Formula, Symmetry, System, Functional, Result
orthorhombic K₂NaLiSSe, #25, "biaxial ε_∥ = -1%, (100) plane", r2SCAN+D3(BJ), static dielectric constant 8
YPSe2S2, P-1, -, r2SCAN+rVV10, calculated least direct gap 1.86 eV
tetragonal Rb₂(N₃)I, #127, -, r2SCAN+rVV10, formation energy -0.7 eV per atom
monoclinic C₄H₉CuNO₃, #14, -, r2SCAN+rVV10, energy above hull 170 meV/atom; cohesive energy 4.30 eV/atom; density 2.07 g/cm³
orthorhombic Ag₂AlF₅, #71, -, r2SCAN shifted to the HSE06 gap, refractive index at long wavelengths 1.59; electronic permittivity 2.54; refractive index at 589 nm 1.61; birefringence at long wavelengths 0.066; birefringence at 589 nm 0.075; Abbe number 48
trigonal CoMnIO₆, #163, -, r2SCAN+U, mean Bader charge (Co) 1.54 e; mean Bader charge (Mn) 1.65 e; mean Bader charge (I) 3.58 e; mean Bader charge (O) -1.13 e
monoclinic K₂HAsO₄·6H₂O, #9, -, r²SCAN, elastic constant (C46) 1.4 GPa
orthorhombic Mg₂(SeO₃)F₂, #62, -, r²SCAN, strongest Raman line 854 cm-1; strongest Raman line percent of area 45; strongest Raman line efficiency 130 ×10⁻⁹ per cm per sr; total Raman efficiency 280 ×10⁻⁹ per cm per sr; mean electronic permittivity 2.68